First-principles data

Compound  Space group  System  Functional  Result
intermetallic Sr2CuZn  R3m  -  HSE06  DOS near E_F (about ±0.2 eV) 0.551 states/eV per atom; average Fermi velocity 5.791 10⁵ m/s
intermetallic MnCuZn6  P4/mmm  biaxially strained by +2% in the (001) plane  HSE06  DOS near E_F (about ±0.2 eV) 0.218 states/eV per atom; largest on-site spin moment 4.216 Bohr magnetons; mean biaxial stress (tension positive) 1.032 GPa
intermetallic LaAgAl6  P4/mmm  in the SrAgAl6 lattice  AM05  DOS near E_F (about ±0.2 eV) 0.336 states/eV per atom
niobium palladium silicide (NbPdSi)  P6_3/mmc  -  PBEsol  DOS near E_F (about ±0.2 eV) 0.541 states/eV per atom; Hill-averaged shear modulus G_H 72.30 GPa; isotropic Young's modulus in the Voigt–Reuss–Hill (VRH) scheme 194.2 GPa; C11 332.4 GPa; C12 185.2 GPa; C13 148.9 GPa
molybdenum nitride (Mo2N)  P-31m  in the Nb2N lattice  PBEsol  DOS near E_F (about ±0.2 eV) 0.688 states/eV per atom
Au5Al  P4/mmm  +1.6% biaxial strain in the (001) plane  MS0  DOS near E_F (about ±0.2 eV) 0.271 states/eV per atom; mean biaxial stress (tension positive) 1.566 GPa
strontium nickel bromide (SrNiBr6)  R-3m  in the RaNiBr6 lattice  r2SCAN  DOS near E_F (about ±0.2 eV) 0.331 states/eV per atom
Sc4FeBi  C2/c  (001) surface, 10.3 Å film  r2SCAN  DOS near E_F (about ±0.2 eV) 0.886 states/eV per atom
Mo  Fddd  -  PBEsol  DOS near E_F (about ±0.2 eV) 0.739 states/eV per atom; average Fermi velocity 5.151 10⁵ m/s
yttrium ruthenium germanide (YRu2Ge2)  I4/mmm  -  HSE06  DOS near E_F (about ±0.2 eV) 0.358 states/eV per atom
NbRuFeIn  F-43m  +3% biaxial strain in the (001) plane, other dimensions held  PBEsol  DOS near E_F (about ±0.2 eV) 0.298 states/eV per atom; average Fermi velocity 1.901 10⁵ m/s; energy difference ΔE with respect to the unstrained lattice 38.78 meV per atom; mean biaxial stress (tension positive) 12.97 GPa
intermetallic YMoPb  P4/nmm  in the YMoGe lattice  LDA  DOS near E_F (about ±0.2 eV) 0.847 states/eV per atom